Calculated properties

triclinic K8Ag8Bi7GaCl40 (space group P-1) by HSEsol -> ΔHf -1.22 eV/atom
NbTa2Mo5 (space group I4/mmm) by LDA (remark: doubtful: it includes the strain energy of another functional's geometry) -> ΔHf -0.13 eV/atom
tetragonal AgPS2 (space group P4mm) by MACE-MPA-0 (machine-learned potential) -> ΔHf 0.01 eV/atom
monoclinic barium strontium tin sulfide (BaSr4SnS6) (space group C2/m) by LDA -> ΔHf -1.98 eV/atom
rhombohedral MnGe3S2Te2 (space group R-3m) by r2SCAN-L (remark: doubtful: it includes the strain energy of another functional's geometry) -> ΔHf -0.21 eV/atom
monoclinic ScBi3Se4Te2 (space group Cm) by r2SCAN (remark: doubtful: it includes the strain energy of another functional's geometry) -> ΔHf -0.69 eV/atom
triclinic TlMg11Se4S8 (space group P1) by r2SCANh -> ΔHf -1.47 eV/atom
SrScAgTe3 (space group C2/m) by PBEsol -> ΔHf -1.07 eV/atom
rhombohedral calcium nickel arsenide (Ca2Ni3As) (space group R-3m) by LDA (remark: doubtful: it includes the strain energy of another functional's geometry) -> ΔHf -0.46 eV/atom
orthorhombic Sr2IrRhIn4 intermetallic (space group Amm2) by vdW-DF2 (remark: doubtful: it relaxed to a cell whose proportions differ from the given one's by over 8%) -> ΔHf -0.47 eV/atom
FeB-type HfSi by SCAN -> ΔHf -0.80 eV/atom [experimental value: formation enthalpy -34 kcal/mol (298 K, listed as formation energy)]
monoclinic Ga4N3P (space group Cm) by r2SCAN -> ΔHf -0.41 eV/atom
spinel HgCr2S4 by RPBE -> ΔHf -0.51 eV/atom
tetragonal In4LaCd intermetallic (space group P4/mmm) by r2SCAN -> ΔHf -0.26 eV/atom
rhombohedral Cs2Rb6AuIn11 intermetallic (space group R-3c) by r2SCAN -> ΔHf -0.30 eV/atom
tetragonal potassium copper gold iodide (K2CuAuI6) (space group I4/mmm) by r2SCAN+rVV10 -> ΔHf -0.70 eV/atom